Computed values

With HSE12s, we obtain for cubic Zr3ScCo8Al4 [Pm-3m, no. 221] (remark: doubtful) a unit cell volume (16 atoms) of 248.2 Å³. With DFT-r2SCAN, we obtain for tetragonal Pd9CuSb2 [P4/mmm, no. 123] a conventional cell volume of 186.5 Å³ and a number of atoms in the cell of 12. Calculations on antiperovskite Sr3BiN with r2SCAN+rVV10 yield a unit cell volume (Z = 1) of 140.5 Å³ and a volume per atom of 28.10 Å³. Calculations on Na4AsI [I41/amd] with r2SCAN+rVV10 yield a unit cell volume (24 atoms) of 726.5 Å³. With DFT-r2SCAN, we obtain for cubic GdRhTe [F-43m, no. 216] a volume of the conventional unit cell (Z = 4) of 280.4 Å³. Calculations on tetragonal silver sulphide [P43212, no. 96] with DFT (LDA) yield a unit cell volume of 225.3 Å³, a number of atoms in the cell of 12 and a volume per atom of 18.78 Å³. Calculations on monoclinic Y4N3F3 [C2, no. 5] with DFT-PBE yield a volume of the conventional unit cell of 323.2 Å³ and a number of formula units Z of 2. With DFT-r2SCAN, we obtain for CaBeZn2O4 [I-42m] (remark: doubtful: it relaxed to a cell whose proportions differ from the given one's by over 8%) a volume of the conventional unit cell of 171.0 Å³ and a number of formula units Z of 2. With DFT-r2SCAN, we obtain for monoclinic BaTi2Se5 [P21/m, no. 11] a unit cell volume of 408.8 Å³ and a number of formula units Z of 2. Calculations on monoclinic Ca2Hf3O8 [C2/m, no. 12] with DFT (LDA) yield a volume of the unit cell of 349.7 Å³, a number of atoms in the cell of 26 and a volume per atom of 13.45 Å³. Calculations on Pb5SnSe4Te2 [Pm] with DFT-PBEsol yield a conventional cell volume of 357.1 Å³ and a number of atoms in the cell of 12. Calculations on cubic germanium telluride [Fm-3m, no. 225] with DFT-PBEsol yield a volume of the conventional unit cell (Z = 4) of 205.0 Å³. With SevenNet-0 (machine-learned potential), we obtain for tetragonal TiPtNiCd [I-4m2, no. 119] (remark: doubtful: it relaxed to a cell whose proportions differ from the given one's by over 8%) a conventional cell volume (8 atoms) of 124.6 Å³ and a volume per atom of 15.58 Å³. With DFT-r2SCAN, we obtain for trigonal Ce2ONCl [P3m1, no. 156] a volume of the conventional unit cell of 100.3 Å³ and a number of formula units Z of 1. Calculations on monoclinic Se4S [C2, no. 5] with DFT-r2SCAN yield a conventional cell volume (30 atoms) of 866.7 Å³. With DFT-r2SCAN, we obtain for trigonal AlPaTiO6 [P312, no. 149] a unit cell volume (9 atoms) of 102.1 Å³. With SevenNet-0 (machine-learned potential), we obtain for orthorhombic UMn2 [Imma, no. 74] a cell volume V of 171.3 Å³ and a number of atoms in the cell of 12. Calculations on monoclinic Pb5HgTe6 [C2/m, no. 12] with SCAN+rVV10 yield a cell volume V of 785.6 Å³ and a number of formula units Z of 2. With rigid-ion Morse (force field), we obtain for GeSiO4 [Cmmm] a volume of the unit cell of 106.4 Å³, a number of formula units Z of 2 and a volume per atom of 8.868 Å³. With DFT-HSE06, we obtain for trigonal Ti9Hg3CN2 [P-3m1, no. 164] a conventional cell volume (Z = 1) of 215.5 Å³. Calculations on half-Heusler lithium zinc arsenide [F-43m, no. 216] with DFT-PBE yield a unit cell volume (Z = 4) of 212.4 Å³. Calculations on tetragonal Cu2InGaSe4 [I-4, no. 82] with DFT-r2SCAN yield a unit cell volume of 370.7 Å³ and a number of formula units Z of 2. Calculations on tetragonal Lu4Al2O [I4/mmm, no. 139] with DFT-r2SCAN yield a unit cell volume (14 atoms) of 308.8 Å³. Calculations on monoclinic V5W7 [C2/m, no. 12] with DFT-r2SCAN yield a unit-cell volume of 354.0 Å³ and a number of formula units Z of 2.